Computed values

compound, space group, case, theory, result
CoRh3Zn2, P4/mmm, -, DFT (r2SCAN), interband ε2 (0.5 eV) 31; interband ε2 (0.75 eV) 36; interband ε2 (1 eV) 53; interband ε2 (1.25 eV) 34; interband ε2 (1.5 eV) 29; interband ε2 (2 eV) 22
C₈H₈O₂, "P1̄, triclinic", -, r2SCAN+rVV10, elastic constant (C45) -10.1 GPa; elastic constant (C46) 5.8 GPa; elastic constant (C56) -2.5 GPa
Sc₄PSeS₂, "P2/m, monoclinic", -, DFT (r2SCAN), volume 18.6 Å³/atom
(001)-oriented ordered CdSn₀.₅Ge₀.₅P₂ surface, "I4̄, tetragonal", "terminated by half a plane of P, with CdSn beneath, from the bulk band edges", hybrid DFT (HSE06), surface electron affinity 4.20 eV